Compound; Space group; Case; Functional; Bulk modulus [GPa]
Zr5VC3; C2/m; -; r2SCAN; 160
La2CoNi3; R-3m; -; r2SCAN; 94
tetragonal IrPd intermetallic; #141; fixed IrNi cell; HSE06; 600
rhombohedral bismuth manganese telluride (Bi2MnTe4); #166; -; BEEF-vdW, Reuss's bound, as under hydrostatic pressure; 15
Ge2WO5; P21/c; -; r²SCAN+rVV10; 22
monoclinic TaWMo2 intermetallic; #12; -; SevenNet-0 (machine-learned potential); 261
rhombohedral Be3MgS2Se2; #160; -; PBEsol; 74
trigonal AgMoSbO6; #163; -; r2SCAN; 80
hexagonal manganese aluminum boride (Mn2AlB); #194; -; r2SCAN; 107
tetragonal lanthanum nickel ruthenium germanide (LaNiRuGe2); #119; -; PBEsol; 125
monoclinic Cu2CdPbSTe3; #8; -; SevenNet-0 (machine-learned potential); 40
monoclinic mercury zinc sulfide (Hg2ZnS3); #9; -; r²SCAN+rVV10; 68
trigonal W3CrMn8 intermetallic; #156; -; MACE-MPA-0 (machine-learned potential); 214
tetragonal Ba2Pt3AgZn4 intermetallic; #115; -; r2SCAN; 81
Y6InAl; P4/mmm; -; r2SCAN; 49
orthorhombic Mn2Pt5Ga intermetallic; #65; -; r2SCAN; 208
orthorhombic Sc2Mn3 intermetallic; #64; -; r2SCAN; 57
monoclinic InSeS; #14; -; r²SCAN+rVV10; 36
LiBa3RuMoO9; P-3m1; -; r²SCAN+U+rVV10; 93
monoclinic iron nickel arsenide (FeNiAs); #6; -; r2SCAN; 140
hexagonal Zr3Ti3SiAs2; #189; -; r2SCAN; 146
trigonal strontium lanthanum zinc silicide (SrLaZn2Si2); #164; -; r2SCAN; 66
Pr2Sn2O7 pyrochlore; -; -; r2SCAN; 178
tetragonal strontium gallium indium sulfide (SrGaInS4); #125; -; HSE06; 34